Computed values

ScAl3O6 (space group Cm) / DFT-r2SCAN / cell volume V (Z = 2): 205.6 Å³ / volume per atom: 10.28 Å³
AgCu2AsTe4 (space group I-42m, #121) / DFT-r2SCAN / unit cell volume: 448.3 Å³ / number of formula units Z: 2
C12H16Cl2AuN4O2 (space group P-1, #2) / r²SCAN+D3(BJ) / unit cell volume: 369.2 Å³ / number of atoms in the cell: 37
CoAgAl2 (space group P4/mmm, #123) / PET-OMat-S (machine-learned potential) / unit cell volume: 56.29 Å³ / number of atoms in the cell: 4
GeSiC2 (space group R3m, #160) / DFT-r2SCAN / cell volume (hexagonal axes): 133.4 Å³ / number of atoms in the cell: 12
beta-Ga2O3 (space group C2/m) / PBEsol+D3(BJ) / cell volume: 210.2 Å³ / number of atoms in the cell: 20
DyPd2Si2 (space group I4/mmm, #139) / DFT-r2SCAN / unit cell volume (10 atoms): 168.8 Å³ / volume per atom: 16.88 Å³
HgAsP (space group P3m1, #156) / vdW-DF3-opt1 / unit cell volume: 73.45 Å³ / number of atoms in the cell: 3
Fe4GeO8 (space group P-1, #2) / PBE+U / unit cell volume (13 atoms): 153.0 Å³
CoAg2Al2 (space group Imm2, #44) / DFT-PBEsol / volume of the conventional unit cell (Z = 2): 145.8 Å³
YHf2N2 (space group R-3m, #166) / DFT-r2SCAN / volume of the unit cell (hexagonal axes): 226.6 Å³ / number of formula units Z: 3
Fe2AlSi (space group P4/mmm, #123) / MACE-MPA-0 (machine-learned potential) / conventional cell volume: 43.41 Å³ / number of formula units Z: 1 / volume per atom: 10.85 Å³
YZr2Rh (space group P4mm) / DFT (LDA) / conventional cell volume: 82.63 Å³ / number of formula units Z: 1
LiSbS2 (space group P4/mmm, #123) / PET-MAD-S 1.6+D3(BJ) (machine-learned potential) / unit-cell volume (4 atoms): 78.14 Å³
Hf2GaC (space group R3m, #160) / SOGGA11 / unit-cell volume (hexagonal axes, 12 atoms): 203.5 Å³ / volume per atom: 16.96 Å³
Pb3GeTe8 (space group P422, #89) / DFT-r2SCAN / volume of the conventional unit cell (Z = 1): 389.7 Å³ / volume per atom: 32.48 Å³
inverse Heusler Fe2CoGa / MS-PBEl / unit cell volume: 185.5 Å³ / number of atoms in the cell: 16 / volume per atom: 11.60 Å³
Ge7Si (space group R3m, #160) / DFT-r2SCAN / unit cell volume (hexagonal axes): 538.6 Å³ / number of formula units Z: 3
TaCo2Al (space group P4/mmm, #123) / EAM (force field) (remark: doubtful: it relaxed to a cell whose proportions differ from the given one's by over 8%) / unit-cell volume: 56.22 Å³ / number of atoms in the cell: 4
half-Heusler TiNiSb / r²SCAN+D3 / cell volume (12 atoms): 202.9 Å³
Cd2SnBr6 (space group C2/m, #12) / r²SCAN+D3(BJ) / cell volume V (Z = 2): 555.4 Å³ / volume per atom: 30.85 Å³
ScClI2 (space group C2/m, #12) / vdW-DF-cx / volume of the unit cell (16 atoms): 563.8 Å³
SiC (space group P3m1, #156) / PET-MAD-S 1.6 (machine-learned potential) / cell volume: 63.86 Å³ / number of formula units Z: 3
LaLuTa2O8 (space group C2) / r²SCAN+rVV10 / volume of the unit cell (24 atoms): 304.2 Å³
FeCo3PtNi3 (space group P-4m2, #115) / DFT-PBEsol / unit cell volume: 89.80 Å³ / number of formula units Z: 1
stannite-type Cu2HgGeTe4 / DFT-PBEsol / unit-cell volume (16 atoms): 447.4 Å³
CaPdNpO6 (space group P-31c, #163) / DFT-r2SCAN / volume of the conventional unit cell: 246.8 Å³ / number of formula units Z: 2
RbK3Os2O6 (space group P-3, #147) / DFT-r2SCAN / cell volume V: 267.1 Å³ / number of formula units Z: 1
IrRhNiAl3 (space group P4mm, #99) / DFT-PBEsol / unit cell volume: 76.59 Å³ / number of formula units Z: 1
InGa5N6 (space group P3m1, #156) / MACE-MPA-0+D3(BJ) (machine-learned potential) / unit cell volume (12 atoms): 144.6 Å³
K2NiF6 (space group Fm-3m) / r²SCAN+rVV10 / conventional cell volume: 500.4 Å³ / number of atoms in the cell: 36 / volume per atom: 13.90 Å³
Ca2MgS3 (space group P-3m1, #164) / vdW-DF-C09 / conventional cell volume: 124.8 Å³ / number of formula units Z: 1